Calculated properties

Q: What does r²SCAN+U give for SrU(BO3)2 (space group R-3)?
A: The site-projected magnetic moment of U is 1.71 Bohr magnetons.

Task: estimate the r²SCAN result for BaCu2O2 (space group I41/amd) (pressure: 6 GPa).
Answer: theoretical E_g^dir 1.720 eV

Task: estimate the r²SCAN with HSE06 band edges result for VN in contact with InAlAs2(110) (remark: this method failed a lab check: a barrier's change between two contacts on one III–V crystal; this method failed a lab check: a barrier's change between two nitrides or other such compounds on Si or Ge).
Answer: n-SBH 0.68 eV and p-SBH 0.69 eV

Q: What does r²SCAN give for Zr3Zn5 (space group Cmmm)?
A: The N_4d(E_F) of Zr in states/(eV·Zr atom) is 0.78 and the N_3d(E_F) of Zn in states/(eV·Zn atom) is 0.011.

Q: What does r²SCAN+rVV10 with HSE06 band edges give for Fm-3m GeTe(110) on P21/m HfS3(001)?
A: The valence band offset ΔE_v (positive if lower in HfS3) is 1.92 eV and the conduction band offset ΔE_c (positive if lower in HfS3) is 0.261 eV.

Q: What does r²SCAN+rVV10 give for ordered Hg0.5Zn0.5Se (space group Pmn21)?
A: The effective mass of electrons along the crystallographic a axis is 0.049 m_0, the b-axis electron effective mass is 0.068 m_0 and the electron effective mass m_e* along the c direction is 0.074 m_0.

Q: What does r²SCAN+rVV10 give for Bi2AsSe (space group R-3m)?
A: The occupied As 4p band center relative to the Fermi level is -3.26 eV, the number of electrons in occupied 4p states per Se atom is 4.5 and the occupied Se 4p band center relative to the Fermi level is -3.62 eV.

Q: What does MVS give for LiVPtZn (space group F-43m) (keeping the LiNbPtZn lattice) (remark: doubtful: the gap is so narrow that the bands may be crossed or inverted)?
A: The theoretical E_g^dir is 0.564 eV.

Task: estimate the r²SCAN result for Eu2Re6S11 (space group R-3c).
Answer: Eu-site V_zz -8.82 ×10²¹ V/m², Eu-site field-gradient asymmetry parameter 0.00, Eu NQCC (absolute value) 193 MHz, highest-frequency Eu NQR line 57.8 MHz, Re-site V_zz 9.73 ×10²¹ V/m² and Re-site field-gradient asymmetry parameter 0.48

Q: What does r²SCAN+D3(BJ) give for an ultrathin sheet of ordered W0.75Mo0.25S1.75Se0.25 (space group Pm) (2 layers thick)?
A: The cleaving energy is 0.47 J/m^2.

Task: estimate the the study of doping limits (r²SCAN, against HSE06's band edges) result for SrTa4O11 (space group P6322).
Answer: E_pin(p-type) − E_VBM 1.88 eV

Q: What does HSE06 + SOC give for the Al0.9375In0.0625As/InSb0.3125P0.6875 interface, pseudomorphic on InP(001)?
A: The conduction band offset ΔE_c (positive if lower in Al0.9375In0.0625As) is -0.410 eV and the theoretical energy gap of Al0.9375In0.0625As is 1.660 eV.

Q: What does HSE give for K4Ce3S8 (space group R-3m)?
A: The theoretical VBM–CBM gap is 2.11 eV.

Task: estimate the r²SCAN result for TmCoGa5 (space group P4/mmm).
Answer: number of electrons in occupied 4p states per Ga atom 2.0 and occupied Ga 4p band center relative to the Fermi level -3.83 eV

Q: What does PET-MAD-S 1.6 (machine-learned potential) give for YZrZnCd (space group I4/mmm)?
A: The Voigt–Reuss–Hill shear modulus is 17.02 GPa, the aggregate Young's modulus Y (VRH) is 47.44 GPa, the highest zone-center phonon frequency of the computed cell is 178.6 cm^-1, the mixing energy relative to YZrZn2 and YZrCd2 in the P4/mmm structure is 35.65 meV atom⁻¹, the isotropic Poisson ratio (VRH) is 0.394 and the longitudinal wave speed c_L in a polycrystal is 3.800 km s⁻¹.

Q: What does r²SCAN give for K2Mo2O7 (space group P-1) (T = 300 K)?
A: The frequency below which phonons contribute 50% of κ_L is 42 cm^-1 and the frequency below which phonons contribute 90% of κ_L is 362 cm^-1.

Q: What does r²SCAN+U give for LiU3O8 (space group Amm2) (at 600 K)?
A: The third- to second-order force ratio F_3/F_2 in percent at classical thermal displacements is 19, the percentage share of four-phonon interactions in the scattering of heat-conducting phonons is 14 and the percentage of lattice thermal conductivity from wave-like tunnelling is 20.

Q: What does r²SCAN with HSE06 band edges give for substitutional N on the O site (N_O) in InAlO3 (space group P63/mmc) (Wyckoff 4f, x = 1/3, y = 2/3, z = 0.09, chemical potentials most favourable to this defect)?
A: The formation energy with the Fermi level at midgap is 3.17 eV.

Task: estimate the r²SCAN+U+rVV10 result for AcFe2Cl8 (space group P-1).
Answer: Fe–Cl nearest-neighbor distance 2.20 angstrom and Ac–Cl nearest-neighbor distance 2.83 angstrom

Task: estimate the r²SCAN result for Ag2NiAl3 (space group P4/mmm) (keeping the Rh2NiAl3 lattice).
Answer: DOS within ~0.2 eV of E_F 0.166 states/eV per atom, Drude plasma energy ħω_p averaged over directions 6.759 eV, bare in-plane plasma frequency ω_p,ab 7.021 eV, ħω_p,c 6.202 eV, direction-averaged ρλ 12.91 10⁻¹⁶ Ω m² and in-plane ρλ product 12.10 10⁻¹⁶ Ω m²

Task: estimate the r²SCAN result for Ag4ZnGa2 (space group Immm).
Answer: Zn-site V_zz -5.66 ×10²¹ V/m², Zn-site field-gradient asymmetry parameter 0.88, Zn NQCC (absolute value) 16.7 MHz, highest-frequency Zn NQR line 4.51 MHz, Ga-site V_zz -3.42 ×10²¹ V/m² and Ga-site field-gradient asymmetry parameter 0.43

Q: What does r²SCAN give for Ba4GdTc3O12 (space group C2/m)?
A: The ΔH_f is -2.61 eV atom⁻¹.

Task: estimate the r²SCAN result for SrTe2O5 (space group P21/c).
Answer: conduction-band effective mass at 9° from [101] 0.68 m_0, b-axis electron effective mass 0.90 m_0 and conduction-band effective mass at 4° from [10−1] 2.8 m_0

Task: estimate the r²SCAN+rVV10 result for NaSnP (space group P63mc).
Answer: one-dimensional rms displacement of Na atoms at 298 K 0.158 angstrom, one-dimensional rms displacement of Sn atoms at 298 K 0.117 angstrom and one-dimensional rms displacement of P atoms at 298 K 0.119 angstrom

Task: estimate the r²SCAN result for Hf2PtAg3 (space group P4mm).
Answer: intraband plasma frequency 3.19 eV, root mean square (RMS) electron velocity on the Fermi surface 5.15 ×10⁵ m/s, λ × ρ_0 26.2 ×10⁻¹⁶ Ω m², smallest principal plasma frequency 1.89 eV, maximum plasma frequency 3.67 eV and figure of merit ρλ along the optimal transport axis 20.1 ×10⁻¹⁶ Ω m²

Task: estimate the HSE result for antisite Te on the K sublattice (Te_K) in K2TeO3 (space group P-3) (crystallographic site 1b, atomic coordinates (0, 0, 0.5)).
Answer: triple acceptor level (2-/3-) above E_v 4.17 eV and triple acceptor level (2-/3-) below E_c 0.59 eV

In the lab, AuIn (phase not stated) shows a formation enthalpy of -10.8 kcal/mol (298.15 K).
Q: What does DFT-LDA give for AuIn (space group P63/mmc)?
A: The ΔH_f is -0.27 eV atom⁻¹.

Q: What does r²SCAN give for ZnAlSbTe (space group R3m)?
A: The shear modulus of elasticity is 29 GPa and the Young's modulus of elasticity is 73 GPa.

Task: estimate the r²SCAN+rVV10 result for a random mixed crystal of Sr1.5Ba1.5GeO (space group Pnma).
Answer: mean nearest-neighbor Ba–O bond distance 2.72 angstrom and mean nearest-neighbor Sr–O bond distance 2.56 angstrom

Q: What does r²SCAN give for monoclinic WP2?
A: The intraband plasma frequency is 2.83 eV, the root mean square (RMS) electron velocity on the Fermi surface is 4.27 ×10⁵ m/s, the λ × ρ_0 is 27.5 ×10⁻¹⁶ Ω m², the smallest principal plasma frequency is 2.10 eV, the maximum plasma frequency is 3.89 eV and the figure of merit ρλ along the optimal transport axis is 15.9 ×10⁻¹⁶ Ω m².

Q: What does HSE give for Ag3Sc3TiTe8 (space group R-3m)?
A: The theoretical VBM–CBM gap is 0.37 eV.

Task: estimate the r²SCAN+rVV10 with HSE06 band edges result for Mg vacancy in MgZnSe2 (space group R3m).
Answer: double acceptor level (-/2-) above E_v 1.61 eV and double acceptor level (-/2-) below E_c 1.16 eV